DFT results

rhombohedral ordered InP0.75As0.25 (R3m) by HSE06 hybrid DFT → calculated bandgap 0.97 eV
orthorhombic ZnRu2P (Cmcm) by r2SCAN meta-GGA → elastic tensor component C44 101 GPa, elastic tensor component C55 114 GPa, elastic tensor component C66 48.1 GPa
rock-salt TiN, under biaxial strain of +2% in the (111) plane, other dimensions fixed by HSE06 hybrid DFT → calculated bandgap 0.00 eV; vs experiment: unstrained TiN (rock-salt (B1), Fm-3m): band gap = 0 eV (a metal, no gap)
amorphous GeLaTeOx (Ge:La:Te = 72:5:23) by r2SCAN+rVV10 (remark: a learned potential made the glass) → density ρ 4.53 g/cc
amorphous Al58Hf21Nb21 oxide by r2SCAN with HSE06's shift (remark: a learned potential made the glass) → calculated optical gap E_opt from Tauc extrapolation 4.508 eV, optical constant n at 633 nm 1.937
MgS (P63mc) by HSE06 hybrid DFT → calculated bandgap 4.53 eV
L21 TiMnCo2 by r2SCAN+rVV10 (remark: doubtful) → net magnetization 1.25 μB/atom
orthorhombic Zn8Au3La3 (Immm) by r2SCAN meta-GGA → PDOS(E_F) of lanthanum 5d orbitals per eV per atom of La 1.21, PDOS(E_F) of lanthanum 4f orbitals per eV per atom of La 0.11, PDOS(E_F) of gold 5d orbitals per eV per atom of Au 0.077, PDOS(E_F) of zinc 3d orbitals per eV per atom of Zn 0.010